{"compound": "Co3V2O8", "space_group": "Cmc21", "method": "DFT-HSE06", "calculated bandgap energy [eV]": 3.31}
{"compound": "Ti5TeS3", "space_group": "Cm", "system": "constrained to the Zr5TeS3 lattice", "method": "SCAN+rVV10", "calculated bandgap energy [eV]": 0.00}